| Formula | Space group | Case | Functional | Remark | Result |
|---|---|---|---|---|---|
| NaRuMo2O8 | C2/m | - | r2SCAN+U | - | electron occupation of the 4d subshell per ruthenium atom 6.1; centre of gravity of the occupied Ru 4d states with respect to the top of the valence band -2.79 eV; electron occupation of the 4d subshell per molybdenum atom 3.4; centre of gravity of the occupied Mo 4d states with respect to the top of the valence band -5.87 eV; electron occupation of the 2p subshell per oxygen atom 4.8; centre of gravity of the occupied O 2p states with respect to the top of the valence band -4.54 eV |
| Sc4MgHf | P4/mmm | - | r2SCAN | - | R(450 nm) 47 %; R(550 nm) 53 %; R(633 nm) 54 %; R(650 nm) 56 % |
| trigonal Ba$_{3}$Ga$_{2}$NbO$_{9}$ | P$\bar{3}$m1, no. 164 | - | r2SCAN | - | electron occupation of the 4d subshell per niobium atom 2.6; occupied Nb 4d band center relative to the Fermi level -3.42 eV; electron occupation of the 2p subshell per oxygen atom 5.0; occupied O 2p band center relative to the Fermi level -1.87 eV |
| Ag3SF | R3 | holes | r2SCAN with spin–orbit coupling | The undoped crystal's own electrons and holes change the coefficient by 10 μV/K or more up to 10¹⁸ per cm³ at 600 K and up to 10¹⁹ at 900 K, and the second set's often at heavier doping and lower temperature too. Those values, of which some even have their sign reversed, hang on the gap, and on giving electrons and holes the same relaxation time. r2SCAN usually makes a gap too narrow. HSE06 gives these bands a gap of 1.43 eV | thermopower S with 1e+18 carriers/cm³ at 300 K 638 μV/K; thermopower S with 1e+19 carriers/cm³ at 300 K 440 μV/K; thermopower S with 1e+20 carriers/cm³ at 300 K 246 μV/K; thermopower S with 1e+21 carriers/cm³ at 300 K 91 μV/K |